First-principles data

| crystal | space group | method | result |
|---|---|---|---|
| AlFeO4 | I41md, tetragonal | r²SCAN+U | ρ × λ (worst axis) 125 ×10⁻¹⁶ Ω m² |
| ZnPdZr2 | I4/mmm, tetragonal | r2SCAN meta-GGA | ρ × λ (worst axis) 9.34 ×10⁻¹⁶ Ω m² |
| In3AuLa3Ge2 | P-62m, hexagonal | r2SCAN meta-GGA | ρ × λ (worst axis) 30.2 ×10⁻¹⁶ Ω m² |
| InIrCa | P-62m, hexagonal | r2SCAN meta-GGA | ρ × λ (worst axis) 21.9 ×10⁻¹⁶ Ω m² |
| PdRh4La2Ge3 | P-4m2, tetragonal | r2SCAN meta-GGA | ρ × λ (worst axis) 44.7 ×10⁻¹⁶ Ω m² |
| Zr2Rh3Si | R-3m | r2SCAN meta-GGA | ρ × λ (worst axis) 17.1 ×10⁻¹⁶ Ω m² |
| Y3ScSi2 | Immm | r2SCAN meta-GGA | ρ × λ (worst axis) 52.2 ×10⁻¹⁶ Ω m²; degree of spin polarization of the current 38 % |
| Ga2In5 | P-1, triclinic | r2SCAN meta-GGA | ρ × λ (worst axis) 13.9 ×10⁻¹⁶ Ω m² |
| Tb4SiBr6 | Pbam, orthorhombic | r²SCAN+rVV10 | ρ × λ (worst axis) 884 ×10⁻¹⁶ Ω m² |
| Sr3Cu3Zn8 | Immm | r2SCAN meta-GGA | ρ × λ (worst axis) 21.8 ×10⁻¹⁶ Ω m² |
| Ir3Co3Mo2 | Amm2, orthorhombic | r2SCAN meta-GGA | ρ × λ (worst axis) 24.1 ×10⁻¹⁶ Ω m² |
| Ni2Ta3Hf | Fmm2, orthorhombic | r2SCAN meta-GGA | ρ × λ (worst axis) 13.5 ×10⁻¹⁶ Ω m² |